Crystal; Symmetry; Functional; Remark; Result
InAlP2; Cm; DFT-r2SCAN; -; "conventional cell volume 367.8 Å³; number of formula units Z 4; volume per atom 22.99 Å³"
CaAg2S2; I4/mmm; MS1; -; "conventional cell volume 203.5 Å³; number of formula units Z 2; volume per atom 20.35 Å³"
La3Tl; Pm-3m; DFT-r2SCAN; -; "conventional cell volume 130.9 Å³; number of atoms in the cell 4; volume per atom 32.72 Å³"
LaSi2TaO8; I-4; DFT-r2SCAN; -; "conventional cell volume 255.3 Å³; number of atoms in the cell 24; volume per atom 10.64 Å³"
SrPbSSe; R3m; DFT-PBEsol; -; conventional cell volume (hexagonal axes, Z = 3) 332.8 Å³
wurtzite CdTe; -; DFT-PBE; -; "conventional cell volume 145.1 Å³; number of formula units Z 2"
CsLi2Br3; P-4m2; DFT (LDA); -; "conventional cell volume 164.2 Å³; number of formula units Z 1"
Mn2Al; Fmmm; DFT-HSE06; doubtful: a missing or small moment may come from starting with too little spin, or none; conventional cell volume (Z = 4) 134.0 Å³